First-principles data

At the r2SCAN+D3(BJ)-ATM level, NbMoSe4 (Pmma, orthorhombic) shows a unit cell volume of 258.0 Å³, a number of atoms in the cell of 12 and a volume per atom of 21.50 Å³.
According to SCAN+rVV10, Bi4Te4SO (P2/m, monoclinic) has a unit cell volume of 294.5 Å³ and a number of formula units Z of 1.
According to PBE, Ir2Co3 (Immm, orthorhombic) has a unit cell volume (10 atoms) of 124.9 Å³.
At the r2SCAN level, Na2Sn(PO4)2 (P-3, trigonal) shows a unit cell volume of 173.3 Å³, a number of atoms in the cell of 13 and a volume per atom of 13.33 Å³.
According to r2SCAN+rVV10, SnSb2Se3S (Pmc2_1, orthorhombic) has a unit cell volume (28 atoms) of 760.8 Å³.
At the r2SCAN level, Fe3Rh4 (I4/mmm) shows a unit cell volume of 188.9 Å³ and a number of formula units Z of 2.
At the PBE level, Rb3BiO4 (P-42_1c, tetragonal) shows a unit cell volume of 386.6 Å³ and a number of atoms in the cell of 16.
At the PBEsol level, MgCo4Ga3 (P4/mmm, tetragonal) shows a unit cell volume (Z = 1) of 93.84 Å³.
According to r2SCAN, Pt2Al (Cmc2_1, orthorhombic) has a unit cell volume of 182.1 Å³, a number of atoms in the cell of 12 and a volume per atom of 15.17 Å³.
At the vdW-DF2 level, β-Ga2O3 (C2/m, monoclinic) shows a unit cell volume (Z = 4) of 230.8 Å³.
According to HISS+SOC, Ti6Mn3TlIn2 (Cmmm, orthorhombic) has a unit cell volume of 378.3 Å³, a number of atoms in the cell of 24 and a volume per atom of 15.76 Å³.
According to LAK, NaCl-type LaTe has a unit cell volume of 287.6 Å³, a number of formula units Z of 4 and a volume per atom of 35.95 Å³.
According to r2SCAN, PbTi2SnO6 (Amm2, orthorhombic) has a unit cell volume of 267.6 Å³ and a number of formula units Z of 2.
According to r2SCAN, VTiSi (I4/mmm, tetragonal) has a unit cell volume (Z = 4) of 171.7 Å³.
At the PBE level, La2O2Se (Amm2) shows a unit cell volume (10 atoms) of 222.3 Å³.
At the r2SCAN+U level, Fe2AuF3 (Imm2, orthorhombic) shows a unit cell volume (12 atoms) of 172.9 Å³.
According to r2SCAN, Cr4PdGaS8 (F-43m, cubic) has a unit cell volume of 1004 Å³ and a number of formula units Z of 4.
According to PBEsol, TaNO (C2/m) has a unit cell volume (Z = 8) of 322.2 Å³.
At the PBE level, Hf3Nb4 (Fmm2, orthorhombic) shows a unit cell volume (Z = 4) of 553.7 Å³.
At the HSE06+D3 level, KPbF3 (R3c, rhombohedral) shows a unit cell volume (hexagonal axes) of 569.7 Å³ and a number of atoms in the cell of 30.
According to SevenNet-l3i5 (machine-learned potential), CaF2-type NiSi2 has a unit cell volume of 160.6 Å³, a number of formula units Z of 4 and a volume per atom of 13.38 Å³.
At the r2SCAN level, triclinic NiV2O6 shows a unit cell volume of 289.2 Å³, a number of formula units Z of 3 and a volume per atom of 10.71 Å³.
According to rev-vdW-DF2, PdICl (P21/c) has a unit cell volume (12 atoms) of 327.5 Å³.
According to r2SCAN, In4Sn4Bi (I4/mmm, tetragonal) has a unit cell volume (18 atoms) of 495.9 Å³ and a volume per atom of 27.55 Å³.
At the r2SCAN+rVV10 level, KAu3S2 (P-3m1, trigonal) shows a unit cell volume (Z = 1) of 152.6 Å³ and a volume per atom of 25.44 Å³.
According to r2SCAN+rVV10, Sb(BO3)(TeO3) (P31c, trigonal) has a unit cell volume (18 atoms) of 223.7 Å³.
According to PBE, SrAgSeF (P4/nmm) has a unit cell volume (Z = 2) of 165.4 Å³.
At the PBEsol level, V7Li (I4/mmm, tetragonal) shows a unit cell volume of 206.9 Å³ and a number of formula units Z of 2.
According to PET-OMat-S (machine-learned potential), Al2AsSb (P-4m2, tetragonal) has a unit cell volume (8 atoms) of 214.0 Å³ and a volume per atom of 26.75 Å³.
At the PBEsol level, TaTiC2 (P4/mmm, tetragonal) shows a unit cell volume of 41.94 Å³ and a number of atoms in the cell of 4.
At the PET-OMat-S (machine-learned potential) level, Ag3Au3GaSb (R3m, rhombohedral) shows a unit cell volume (hexagonal axes) of 455.7 Å³, a number of atoms in the cell of 24 and a volume per atom of 18.99 Å³.
According to optB86b-vdW+U, Zn2CdTe3 (Cmc2_1, orthorhombic) has a unit cell volume (Z = 4) of 727.1 Å³.